Calculated properties

Compound  Space group  Method  Remark  Result
4H-SnS2  P63mc  r2SCAN+D3(BJ)  -  unit-cell volume (Z = 2) 137.9 Å³; volume per atom 22.98 Å³
tetragonal AlScK2F4Cl4  I4/mmm  PBEsol  -  unit cell volume 479.1 Å³; number of formula units Z 2
FeCo2Zn  P4/mmm  r2SCAN  -  unit-cell volume (4 atoms) 46.36 Å³
tetragonal HfGeZrTiO8  I-4  PBEsol  -  unit cell volume (24 atoms) 250.0 Å³
rhombohedral C6H38B2MgN18  R-3  r2SCAN+rVV10  -  unit-cell volume (hexagonal axes) 1595 Å³; number of atoms in the cell 195
tetragonal NdSCl  P4/nmm  r2SCAN  -  conventional cell volume (6 atoms) 136.0 Å³
orthorhombic CrZrSi  Pnma  r2SCAN  -  unit cell volume 197.2 Å³; number of atoms in the cell 12
rhombohedral InBiO3  R3c  PBEsol  -  unit-cell volume (hexagonal axes) 430.1 Å³; number of formula units Z 6
cubic PdBa  Pm-3m  r2SCAN  -  volume of the conventional unit cell (2 atoms) 58.00 Å³
MgZrN2  R-3m  r2SCAN  -  volume of the unit cell (hexagonal axes) 137.3 Å³; number of formula units Z 3
tetragonal Cd4YSbO4  P4/mmm  PBE  -  unit cell volume 184.7 Å³; number of formula units Z 1
cubic Co3W  Pm-3m  LDA  doubtful  conventional cell volume (Z = 1) 43.74 Å³; volume per atom 10.93 Å³
monoclinic WSnO5  Pc  PBE  -  unit cell volume (14 atoms) 198.2 Å³
rhombohedral In2Y2S  R-3m  PET-MAD-S 1.6 (machine-learned potential)  -  unit cell volume (hexagonal axes, Z = 3) 394.8 Å³
tetragonal Ga2CaSe4  I-4  rev-vdW-DF2  -  unit cell volume (Z = 2) 365.5 Å³
Zr4CN3  R-3m  PBEsol  -  unit cell volume (hexagonal axes, 24 atoms) 289.4 Å³
FeNiAl5  Cmcm  r2SCAN  -  volume of the conventional unit cell 763.3 Å³; number of formula units Z 8; volume per atom 13.63 Å³
C15b Ni5Hf  -  r2SCAN  -  unit cell volume 288.7 Å³; number of atoms in the cell 24; volume per atom 12.03 Å³
tetragonal VTaGe  P4/nmm  PET-OMAD-S (machine-learned potential)  -  volume of the conventional unit cell 89.35 Å³; number of atoms in the cell 6
orthorhombic MoTi  Pmmn  PBEsol  -  volume of the unit cell (Z = 4) 125.4 Å³
trigonal Ni3Co3Pd2Fe  P31m  EAM (force field)  -  unit cell volume (Z = 1) 109.0 Å³
monoclinic ZnMg11La  C2/m  r2SCAN  -  conventional cell volume (Z = 2) 602.2 Å³
tetragonal AlSc4N5  I4/m  PBEsol  -  cell volume 213.8 Å³; number of atoms in the cell 20
orthorhombic Fe2AgOF5  Pmma  r2SCAN+U  -  unit cell volume (18 atoms) 229.9 Å³
rhombohedral InY4N5  R-3m  PET-OMat-S (machine-learned potential)  -  cell volume (hexagonal axes, Z = 3) 431.2 Å³
CdZn2WAs4  I-42m  r2SCAN+SOC  -  unit cell volume 383.7 Å³; number of formula units Z 2; volume per atom 23.98 Å³
orthorhombic Sn2Au2Ag  Immm  r2SCAN  -  cell volume (Z = 2) 225.7 Å³
monoclinic Bi35In35CdO  Pm  r2SCAN+rVV10  -  conventional cell volume 2182 Å³; number of formula units Z 1
rhombohedral MnAl3Zn2S8  R-3m  PET-OMat-S (machine-learned potential)  -  cell volume V (hexagonal axes, 42 atoms) 763.5 Å³
monoclinic Ga2Cu2Se3S  C2  r2SCAN  -  cell volume V (16 atoms) 335.4 Å³
hexagonal W4Hf9S  P6_3/mmc  r2SCAN  -  unit-cell volume (28 atoms) 557.8 Å³
rhombohedral Co6Bi4O19  R3  r2SCAN+U  -  volume of the unit cell (hexagonal axes) 938.7 Å³; number of atoms in the cell 87